alpha-quartz SiO2, S dopant on an O site paired with H at an interstitial site (S_O–H_i) by HSE06 (remark: shallow levels aren't counted) => lowest charge at which the defect is stable -1 e